Simulation summary

With r2SCAN+U+rVV10, we obtain for rhombohedral MgNi3F8 (R-3m) an E_exf of 18.9 meV/Å^2, an E_exf of 52 meV atom⁻¹, a monolayer IP of 9.02 eV and a monolayer electron affinity of 3.85 eV.
Calculations on monoclinic TiVSe4 (P2/m) with r2SCAN+rVV10 yield an E_exf of 22.5 meV/Å^2, an E_exf of 78 meV atom⁻¹, a single-layer electronic density of states at the Fermi energy of 0.22 per eV per atom, a single-layer work function Φ of 5.62 eV and a net magnetic moment of the monolayer of 1.21 μB per formula unit.
With r2SCAN+rVV10, we obtain for monoclinic YPuBr6 (C2) an E_exf of 10.0 meV/Å^2, an E_exf of 56 meV atom⁻¹ and a monolayer IP of 6.08 eV.
Calculations on trigonal tantalum diselenide (P-3m1) with r2SCAN+rVV10 yield an E_exf of 24.2 meV/Å^2, an E_exf of 85 meV atom⁻¹, a single-layer electronic density of states at the Fermi energy of 0.57 per eV per atom, a single-layer work function Φ of 4.78 eV and a geometric thickness of one layer (without vdW radii) of 3.26 Å.
With r2SCAN+D4, we obtain for trigonal Ge3TeSe2 (P3m1) an E_exf of 36.3 meV/Å^2 and an exfoliation energy excluding the vdW contribution of 19.94 meV/Å^2.
Calculations on trigonal Mg2Al2Se4S (P-3m1) with r2SCAN+rVV10 yield an E_exf of 15.0 meV/Å^2, an E_exf of 21 meV atom⁻¹, a monolayer IP of 5.22 eV and a monolayer electron affinity of 3.00 eV.